First-principles data

We ran LDA on the lanthanum lutetium phosphide LaLuP2 in P4/mmm, #123 and found that its unit-cell volume (Z = 1) is 92.29 Å³.
We ran r²SCAN+rVV10 on the lead cadmium telluride PbCdTe2 in R-3m, #166 and found that its unit-cell volume (hexagonal axes, 12 atoms) is 369.1 Å³.
We ran PBEsol on the indium gallium phosphide In3GaP4 in P-43m, #215 and found that its unit-cell volume is 191.8 Å³, its number of formula units Z is 1 and its volume per atom is 23.97 Å³.
We ran MACE-MPA-0 (machine-learned potential) on HfTa2Ru3 intermetallic in P4/mmm, #123 and found that its unit-cell volume is 97.84 Å³ and its number of formula units Z is 1.
We ran PBE on CsPbClI2 in Pmmm, #47 and found that its unit-cell volume (Z = 1) is 228.3 Å³.
We ran PBEsol on cubic perovskite YAlO3 in Pm-3m, #221 and found that its unit-cell volume is 49.80 Å³ and its number of formula units Z is 1.
When Mg23Zn8SnS32 in P-42m is calculated with r²SCANh, the unit-cell volume is 1416 Å³ and the number of formula units Z is 1.
When CaCd2Sb2 in P-3m1 is calculated with PET-OMAD-S (machine-learned potential), the unit-cell volume is 139.1 Å³ and the number of atoms in the cell is 5.
When the calcium yttrium selenide Ca2YSe in P4/nmm, #129 is calculated with r²SCAN, the unit-cell volume is 270.8 Å³ and the number of atoms in the cell is 8.
When the aluminum bismuth selenide AlBi2Se4 in R-3m, #166 is calculated with vdW-DF3-opt1, the unit-cell volume (hexagonal axes, Z = 3) is 521.9 Å³ and the volume per atom is 24.85 Å³.
We ran PBEsol on In4Sb3P in Cm, #8 and found that its unit-cell volume is 514.0 Å³ and its number of atoms in the cell is 16.
We ran PBEsol on VNbCSi in R3m, #160 and found that its unit-cell volume (hexagonal axes) is 151.9 Å³ and its number of formula units Z is 3.